When CdBi2 (I4122) is calculated with r²SCAN+rVV10, the energy above hull is 67 meV/atom, the cohesive energy is 2.07 eV/atom, the states at Fermi level is 0.07 per eV per atom, the unenhanced Sommerfeld coefficient is 0.54 mJ/(mol K²), the density is 8.64 g/cm³ and the formation energy with spin-orbit coupling is 0.084 eV/atom. When V5Mn (Imma) is calculated with r2SCAN meta-GGA, the energy above hull is 13 meV/atom, the cohesive energy is 4.49 eV/atom, the states at Fermi level is 1.07 per eV per atom, the unenhanced Sommerfeld coefficient is 15.12 mJ/(mol K²) and the density is 6.58 g/cm³. We ran r2SCAN meta-GGA on IrNiW₂ (Pmm2) and found that its energy above hull is 80 meV/atom, its cohesive energy is 7.03 eV/atom, its states at Fermi level is 0.61 per eV per atom, its unenhanced Sommerfeld coefficient is 5.80 mJ/(mol K²), its density is 18.23 g/cm³ and its formation energy with spin-orbit coupling is -0.095 eV/atom. When Mo₄Nb₂TaW₂ (C2/m) is calculated with r2SCAN meta-GGA, the energy above hull is 62 meV/atom, the cohesive energy is 6.66 eV/atom, the states at Fermi level is 0.47 per eV per atom, the unenhanced Sommerfeld coefficient is 9.99 mJ/(mol K²), the density is 12.6 g/cm³ and the formation energy with spin-orbit coupling is -0.068 eV/atom. We ran r2SCAN meta-GGA on MgSc₅Zn₃ (P6₃/mcm) and found that its energy above hull is 46 meV/atom, its cohesive energy is 3.16 eV/atom, its states at Fermi level is 0.95 per eV per atom, its unenhanced Sommerfeld coefficient is 20.16 mJ/(mol K²) and its density is 4.08 g/cm³. We ran r2SCAN meta-GGA on B₄Ni₅Sc₂ (C2) and found that its energy above hull is 58 meV/atom, its cohesive energy is 5.63 eV/atom, its states at Fermi level is 0.61 per eV per atom, its unenhanced Sommerfeld coefficient is 15.7 mJ/(mol K²) and its density is 6.18 g/cm³. We ran r2SCAN meta-GGA on CrIrPtV (Pmmm) and found that its energy above hull is 75 meV/atom, its cohesive energy is 5.71 eV/atom, its states at Fermi level is 0.76 per eV per atom, its unenhanced Sommerfeld coefficient is 7.16 mJ/(mol K²), its density is 14.62 g/cm³ and its formation energy with spin-orbit coupling is -0.463 eV/atom. When AgMnPd₂ (P4/mmm) is calculated with r2SCAN meta-GGA, the energy above hull is 7 meV/atom, the cohesive energy is 3.91 eV/atom, the states at Fermi level is 0.31 per eV per atom, the unenhanced Sommerfeld coefficient is 2.96 mJ/(mol K²) and the density is 10.11 g/cm³. When Sc₂Te₄Zr (C2/m) is calculated with r²SCAN+rVV10, the energy above hull is 30 meV/atom, the cohesive energy is 4.80 eV/atom, the states at Fermi level is 0.23 per eV per atom, the unenhanced Sommerfeld coefficient is 3.85 mJ/(mol K²), the density is 5.82 g/cm³ and the formation energy with spin-orbit coupling is -1.298 eV/atom. We ran r2SCAN meta-GGA on C₃La₂MoW (Cm) and found that its energy above hull is 21 meV/atom, its cohesive energy is 6.58 eV/atom, its states at Fermi level is 0.32 per eV per atom, its unenhanced Sommerfeld coefficient is 5.18 mJ/(mol K²), its density is 8.52 g/cm³ and its formation energy with spin-orbit coupling is -0.249 eV/atom. We ran r2SCAN meta-GGA on L12 Ag₃Au and found that its energy above hull is 0.0 meV/atom, its cohesive energy is 3.07 eV/atom, its states at Fermi level is 0.25 per eV per atom, its unenhanced Sommerfeld coefficient is 2.36 mJ/(mol K²), its density is 12.48 g/cm³ and its formation energy with spin-orbit coupling is -0.058 eV/atom. We ran r²SCAN+rVV10 on AgSe₃Te (C2/m) and found that its energy above hull is 76 meV/atom, its cohesive energy is 2.74 eV/atom, its states at Fermi level is 0.06 per eV per atom, its unenhanced Sommerfeld coefficient is 0.75 mJ/(mol K²), its density is 6.17 g/cm³ and its formation energy with spin-orbit coupling is 0.020 eV/atom. When Au₂Ga₉In₃ (Immm) is calculated with r2SCAN meta-GGA, the energy above hull is 120 meV/atom, the cohesive energy is 2.83 eV/atom, the states at Fermi level is 0.34 per eV per atom, the unenhanced Sommerfeld coefficient is 11.3 mJ/(mol K²), the density is 8.14 g/cm³ and the formation energy with spin-orbit coupling is -0.008 eV/atom. We ran r2SCAN meta-GGA on GaPt₂Si (P2₁/m) and found that its energy above hull is 0.0 meV/atom, its cohesive energy is 5.47 eV/atom, its states at Fermi level is 0.23 per eV per atom, its unenhanced Sommerfeld coefficient is 2.20 mJ/(mol K²), its density is 13.1 g/cm³ and its formation energy with spin-orbit coupling is -0.729 eV/atom. When Cu₃Pd₂Zn₄ (C2/m) is calculated with r2SCAN meta-GGA, the energy above hull is 26 meV/atom, the cohesive energy is 3.16 eV/atom, the states at Fermi level is 0.25 per eV per atom, the unenhanced Sommerfeld coefficient is 5.40 mJ/(mol K²) and the density is 9.37 g/cm³. When IrRh₇ (Fm3̄m) is calculated with r2SCAN meta-GGA, the energy above hull is 3 meV/atom, the cohesive energy is 5.66 eV/atom, the states at Fermi level is 1.22 per eV per atom, the unenhanced Sommerfeld coefficient is 23.04 mJ/(mol K²), the density is 13.75 g/cm³ and the formation energy with spin-orbit coupling is -0.014 eV/atom. We ran r2SCAN meta-GGA on La8MgCo2 (C2/m) and found that its energy above hull is 84 meV/atom, its cohesive energy is 3.85 eV/atom, its states at Fermi level is 0.95 per eV per atom, its unenhanced Sommerfeld coefficient is 24.8 mJ/(mol K²) and its density is 5.95 g/cm³. We ran r2SCAN meta-GGA on AgCaLaPd (F4̄3m) and found that its energy above hull is 66 meV/atom, its cohesive energy is 3.75 eV/atom, its states at Fermi level is 0.65 per eV per atom, its unenhanced Sommerfeld coefficient is 6.12 mJ/(mol K²) and its density is 6.61 g/cm³. When AgY₆Zn₃ (P2₁/m) is calculated with r2SCAN meta-GGA, the energy above hull is 65 meV/atom, the cohesive energy is 3.44 eV/atom, the states at Fermi level is 0.78 per eV per atom, the unenhanced Sommerfeld coefficient is 18.5 mJ/(mol K²) and the density is 5.53 g/cm³. We ran r2SCAN meta-GGA on Cu₃RuSc₄ (P4/mmm) and found that its energy above hull is 1 meV/atom, its cohesive energy is 4.64 eV/atom, its states at Fermi level is 0.64 per eV per atom, its unenhanced Sommerfeld coefficient is 12.08 mJ/(mol K²) and its density is 5.82 g/cm³. We ran r2SCAN meta-GGA on Y6Al2O (Fm-3m) and found that its energy above hull is 77 meV/atom, its cohesive energy is 4.72 eV/atom, its states at Fermi level is 0.67 per eV per atom, its unenhanced Sommerfeld coefficient is 14.13 mJ/(mol K²) and its density is 4.57 g/cm³. When Ni2Pd2SnSi (P4mm) is calculated with r2SCAN meta-GGA, the energy above hull is 69 meV/atom, the cohesive energy is 4.70 eV/atom, the states at Fermi level is 0.19 per eV per atom, the unenhanced Sommerfeld coefficient is 2.70 mJ/(mol K²), the density is 9.26 g/cm³ and the formation energy with spin-orbit coupling is -0.456 eV/atom. When BaSr2Al (P4mm) is calculated with r2SCAN meta-GGA, the energy above hull is 62 meV/atom, the cohesive energy is 2.38 eV/atom, the states at Fermi level is 0.50 per eV per atom, the unenhanced Sommerfeld coefficient is 4.68 mJ/(mol K²) and the density is 3.08 g/cm³. When Cs3Sb2 (C2/c) is calculated with r²SCAN+rVV10, the energy above hull is 21 meV/atom, the cohesive energy is 2.19 eV/atom, the states at Fermi level is 0.62 per eV per atom, the unenhanced Sommerfeld coefficient is 7.30 mJ/(mol K²), the density is 4.44 g/cm³ and the formation energy with spin-orbit coupling is -0.610 eV/atom.